compound	symmetry	system	functional	work function [eV]
hexagonal GaFe6Mn	P-6m2	(10-11) slab, terminated by a half layer of Fe, with MnFe beneath	r²SCAN	4.20